PdCrO4 (No. 65), at 300 kelvin
functional: DFT (r2SCAN)
median speed of heat-carrying phonons along the lowest-κ direction: 3.2 km/s
median lifetime of heat-carrying phonons along the direction of lowest thermal conductivity: 14 ps

C12H20O2 (No. 4)
functional: r²SCAN+rVV10
electron effective mass m* along a direction tilted 3° from the reciprocal axis a*: 4.5 m_0
m_e*[010]: 4.7 m_0
electron effective mass m_e* at 3° from c: 9.8 m_0

marcasite-type RuN2
functional: DFT (r2SCAN)
√⟨u_a²⟩ of Ru at 298 K: 0.047 Å
b-axis RMS displacement of Ru at 298 K: 0.046 Å
u_rms of Ru along c at 298 K: 0.058 Å
√⟨u_a²⟩ of N at 298 K: 0.055 Å
b-axis RMS displacement of N at 298 K: 0.059 Å
u_rms of N along c at 298 K: 0.065 Å

Ge2S3 (No. 148)
functional: r²SCAN+rVV10
formation enthalpy: -0.23 eV/atom

ZrRuRhGa (No. 216)
functional: HSEsol
volume: 14.9 Å3/atom

Ge2Sb2Se5 (No. 164)
functional: r²SCAN+rVV10
remark: has imaginary modes; without LO-TO splitting
ω_max(Γ): 210 cm⁻¹

wurtzite InAs (P63mc), Bi substituting for In, 1 in 18
functional: DFT (LDA)
remark: doubtful: it includes the strain energy of another functional's geometry
substitution energy E_sub: 1.45 eV

C8H40N4O16P4 (010) (No. 14), terminated by H over H, CH (out of CH3), O (out of PO), H (out of H2N), O, HN (out of H2N), P (out of PO), 2 H (out of CH3), CHO and O
functional: r²SCAN+rVV10
filled surface-state position with respect to the VB maximum: 0.16 eV
mean in-plane tensile surface stress: 0.1 N/m